Computed values

Task: estimate the r²SCAN+U result for Mn2O3Br (Pnma).
Answer: B/G 2.04, P-wave velocity VP 5.71 km s⁻¹, transverse wave speed cT 3.11 km s⁻¹, Debye velocity 3.47 km s⁻¹, Debye temperature θD 432 K and glass limit of κ_lat 1.2 W m⁻¹ K⁻¹

Task: estimate the r²SCAN with HSE06 band edges result for a Mn-on-Sc substitution (Mn_Sc) in O12 Sc6 W1 (R-3) (remark: further charges may be stable).
Answer: zero-phonon line (ZPL) for electron capture at q = +1 2.57 eV, structural relaxation energy after a defect of charge +1 captures an electron 1.31 eV, average phonon energy ⟨ħω⟩ for electron trapping at a defect of charge +1 62 meV, lower limit of the Huang-Rhys parameter for electron capture at q = +1 21.2, classical electron capture barrier for charge state +1 0.30 eV and luminescence band maximum for radiative capture of an electron by the defect with charge +1 1.26 eV

Q: What does rSCAN give for Br3 Cl2 H3 I1 Li3 (Cm) (remark: doubtful: it includes the strain energy of another functional's geometry)?
A: The formation energy is -1.1 eV atom⁻¹.

Q: What does hybrid DFT (HSE06) give for Sb on Ga's site in Ga4Sb3As (P-43m) (remark: further charges may be stable)?
A: The E(2+/+) - E_VBM is 0.34 eV and the E_CBM - E(2+/+) is 0.12 eV.